Calculated properties

formula	space group	method	result
ScMgIn	P6̄2m	r²SCAN	volume of the unit cell 205.4 Å³; number of atoms in the cell 9; volume per atom 22.82 Å³
Cu2ZnSnSe4	I-42m	vdW-DF-cx	volume of the conventional unit cell 368.2 Å³; number of atoms in the cell 16
TiPt6Sn	Fm-3m	r²SCAN	volume of the unit cell (32 atoms) 502.1 Å³
A15 Zr₃Au	-	GGA-PBE	volume of the unit cell 168.3 Å³; number of atoms in the cell 8
K₂SnH₆	P3̄m1	r²SCAN	cell volume (9 atoms) 128.9 Å³
C₇H₈P₄Te	P2₁	r2SCAN+D3(BJ)	cell volume (40 atoms) 524.5 Å³; volume per atom 13.11 Å³
Fe₂AlB₂	Cmmm	r²SCAN	conventional cell volume (Z = 2) 90.60 Å³
CaRh3GaGe	P-6m2	r²SCAN	unit cell volume 102.5 Å³; number of atoms in the cell 6
TlBiSe₂	Fd3̄m	r2SCAN+rVV10	cell volume (Z = 16) 1869 Å³
Cs3C14	P-1	r2SCAN+rVV10	unit cell volume 441.3 Å³; number of atoms in the cell 34
SrBi2O6	P-31m	HSE	volume of the conventional unit cell 143.4 Å³; number of formula units Z 1; volume per atom 15.93 Å³
Na₂Sb₂TeSe₃	Pm	MACE-MPA-0+D3(BJ) (machine-learned potential)	volume of the conventional unit cell 211.1 Å³; number of formula units Z 1
distorted 1T-NbTe₂	-	SCAN+rVV10	volume of the conventional unit cell 469.9 Å³; number of formula units Z 6; volume per atom 26.11 Å³
Al₃In₅P₂As₂Sb₄	Cm	PBE+D3	volume of the conventional unit cell 930.3 Å³; number of atoms in the cell 32
sinoite (Si₂N₂O)	-	LDA	unit cell volume (20 atoms) 235.0 Å³
Zr₃AuAl₃Ge₂	P6̄2m	r²SCAN	cell volume V 160.7 Å³; number of atoms in the cell 9